DFT results

monolayer MoS2 on Tl(0001)
functional: r²SCAN+rVV10
unrelaxed work of separation: 0.498 J/m²
spacing: 3.06 Å
work function of the contact: 3.56 eV
change of vacuum level on adding the sheet: 0.902 eV

Tl₃Ba₂PaS₆ [C2/m]
functional: r²SCAN+rVV10
volume: 30.0 Å³ per atom

ZnVO₃ [Cmcm]
functional: r²SCAN+U
elastic constant (C11): 224 GPa
elastic constant (C12): 101 GPa
elastic constant (C13): 57.6 GPa
elastic constant (C22): 222 GPa
elastic constant (C23): 102 GPa
elastic constant (C33): 238 GPa

Ca₂Pd₃Ge₄Si [P4̄m2]
functional: r²SCAN
resistivity times mean free path along worst axis: 30.0 ×10⁻¹⁶ Ω m²

PbGeO₄ [Pnc2]
functional: PET-MAD-S 1.6 (machine-learned potential)
volume: 11.4 Å³ per atom

La₂IrAgZn [P2₁/m]
functional: r²SCAN
plasma frequency: 2.81 eV
rms Fermi velocity: 3.60 ×10⁵ m/s
resistivity times mean free path: 24.1 ×10⁻¹⁶ Ω m²
lowest plasma frequency: 2.20 eV
highest plasma frequency: 3.22 eV
resistivity times mean free path along best axis: 19.8 ×10⁻¹⁶ Ω m²

La₂BiRhO₆ [P2₁/c]
functional: r²SCAN
nearest neighbours (Rh–O): 2.07 Å
nearest neighbours (Bi–O): 2.31 Å
nearest neighbours (La–O): 2.39 Å

inverse spinel Zn₂SnO₄ [P4₁22], Zn antisite on the Sn site
functional: r²SCAN with HSE06 band edges
remark: further charges may be stable
unpaired electrons (charge -1): 1
unpaired electrons (charge -2): 0.00

Pd₈Zn₂In [C2/m]
functional: r²SCAN
mean Bader charge (Pd): -0.24 e
mean Bader charge (Zn): 0.54 e
mean Bader charge (In): 0.84 e

Sc₃Co₂Al [P4/mmm]
functional: r²SCAN
interband ε2 (0.5 eV): 58
interband ε2 (0.75 eV): 27
interband ε2 (1 eV): 25
interband ε2 (1.25 eV): 19
interband ε2 (1.5 eV): 17
interband ε2 (2 eV): 16

α-Ca(BH4)2 [Fddd]
functional: r²SCAN
mean Bader charge (Ca): 1.61 e
mean Bader charge (B): 1.80 e
mean Bader charge (H): -0.65 e

NaAgCdGeO₄ [I4̄]
functional: r²SCAN
hole mass (harmonic mean over directions): 3.313 m_e

Y₄CTe₂S [P2/m]
functional: r²SCAN
absorption of a small sphere in water (400 to 700 nm): 14 μm²/μm³
absorption of a small sphere in water (700 to 1350 nm): 9.2 μm²/μm³

Cr₂NiRh [P4/mmm]
functional: r²SCAN
resistivity times mean free path along worst axis: 8.04 ×10⁻¹⁶ Ω m²

Na₂UPu₂Se₆ [C2/m]
functional: r²SCAN+rVV10
electron density of states mass: 10 m_e
effective density of conduction states at 300 K: 8.5e+20 per cm³
distance to the next conduction band of its spin: 0.00 eV
distance to the conduction bottom of the other spin: 0.97 eV
hole mass: 1.7 m_e
hole density of states mass: 2.5 m_e

C8H8O4F2 [P-1]
functional: r²SCAN+rVV10
elastic constant (C44): 9.5 GPa
elastic constant (C55): 11.7 GPa
elastic constant (C66): 16.3 GPa
elastic constant (C14): -7.2 GPa
elastic constant (C15): 6.8 GPa
elastic constant (C16): -8.6 GPa

ThCu₂As₂ [P3̄m1]
functional: r²SCAN
energy of formation: -0.76 eV per atom

hexagonal WC, ε_[11̄00] = +2.4%, uniaxial
functional: r²SCAN
density of states within about 0.2 eV of the Fermi level: 0.136 states/eV per atom
energy relative to the unstrained cell: 11.57 meV/atom
uniaxial stress, positive in tension: 14.75 GPa

ZrTe(101̄1)/LaOF(101)
functional: r²SCAN+rVV10 with HSE06 band edges
remark: this method failed a lab check: a barrier's change between two metals on one substrate
electron barrier: 1.96 eV
hole barrier: 4.43 eV

BeZnGe₂As₄ [I4̄]
functional: r²SCAN
quadrupole coupling size (Zn): 0.909 MHz
highest NQR line (Zn): 0.273 MHz
field gradient Vzz (As): -19.6 ×10²¹ V/m²
field gradient's asymmetry (As): 0.70
quadrupole coupling size (As): 147 MHz
highest NQR line (As): 79.5 MHz

Sc₈Ga₂Bi [C2/m]
functional: r²SCAN
quadrupole coupling size (Bi): 108 MHz
highest NQR line (Bi): 17.7 MHz

Fm-3m CaO(100) on P63mc GaN(11-20)
functional: r²SCAN+rVV10
work of separation: 0.88 J/m²
shortest distance across: 1.97 Å
interface dipole: -2.12 eV

W₂Ta₃Ni [Cm]
functional: MACE-MPA-0 (machine-learned potential)
lowest optical phonon at the zone centre (negative if imaginary): -33.39 cm⁻¹

Ba4Mn3TiO12 [R-3m]
functional: r²SCAN+U
field gradient Vzz (Ti): 1.16 ×10²¹ V/m²
field gradient's asymmetry (Ti): 0.00
quadrupole coupling size (Ti): 6.96 MHz
highest NQR line (Ti): 1.49 MHz